Crystal, Symmetry, Theory, Result
trigonal Sn5Ge7Si4, #156, PET-OMAD-S (machine-learned potential), cell volume 406.9 Å³; number of formula units Z 1
Ni2TiSi2O8, Pc, r2SCAN+U, cell volume (26 atoms) 279.0 Å³; volume per atom 10.73 Å³
tetragonal Sc6Pd4CuAg, #139, r²SCAN, cell volume 435.8 Å³; number of formula units Z 2
tetragonal NaCu2Ge2, #139, r²SCAN, cell volume 170.7 Å³; number of atoms in the cell 10; volume per atom 17.07 Å³
tetragonal TaNbP2O10, #99, PBEsol, cell volume 168.8 Å³; number of formula units Z 1
triclinic NbBr4Cl, #2, r2SCAN+rVV10, cell volume (12 atoms) 358.8 Å³
monoclinic Al6NP3As2, #6, PET-MAD-S 1.6 (machine-learned potential), cell volume 231.0 Å³; number of atoms in the cell 12
In3Ga3S2Te4, Cm, rVV10, cell volume 758.2 Å³; number of atoms in the cell 24
monoclinic NbSn2Se6, #12, LDA, cell volume (Z = 2) 425.7 Å³
orthorhombic Fe12GaGe3, #44, PBEsol, cell volume (Z = 2) 372.1 Å³
hexagonal Mg2Lu2O5, #194, r²SCAN, cell volume (18 atoms) 244.2 Å³
tetragonal PdNiCuGa, #119, PBEsol, cell volume 99.41 Å³; number of formula units Z 2